CoF<sub>6</sub>NaRb<sub>2</sub> (space group Fm-3m)
functional: PBEsol+U+V (U and V by linear response)
highest PBEsol+U+V on-site magnetic moment: 3.04 μB